{"formula": "Fe5Si", "sg": "P-3m1", "xc": "DFT (r2SCAN)", "slope of ln(magnetic moment) vs. ln(volume)": 0.80}
{"formula": "MoFeRhPt", "sg": "I-4m2", "xc": "DFT (r2SCAN)", "slope of ln(magnetic moment) vs. ln(volume)": 1.16, "K [GPa]": 250}